Ca₂OClF (C2/m); r2SCAN; electron effective mass mn* (density of states) 0.53 m₀; conduction-band effective DOS at 300 K 9.6e+18 per cm³; E_CB2 − E_CB1 1.49 eV; hole effective mass mh* 12 m₀; hole DOS mass mdh 19 m₀; NV (300 K) 2e+21 per cm³
Sr₇Hf(BO₃)₆ (R-3), holes; r²SCAN + SOC (remark: The holes are so heavy that they may hop rather than move in bands, which the calculation assumes); thermoelectric power at 900 K and a carrier density of 1e+18 cm⁻³ 846 μV/K; thermoelectric power at 900 K and a carrier density of 1e+19 cm⁻³ 647 μV/K; thermoelectric power at 900 K and a carrier density of 1e+20 cm⁻³ 449 μV/K; thermoelectric power at 900 K and a carrier density of 1e+21 cm⁻³ 251 μV/K
Y₃NiLiCuAl₃ (P-62c), (0001) plane strained biaxially by +0.8%; CHGNet 0.3.0 (machine-learned potential); volume per atom 19.7 Å³ per atom
Ta₅V (P4/mmm); rev-vdW-DF2; density of states N(E) averaged over approximately EF ± 0.4 eV 1.412 states/eV per atom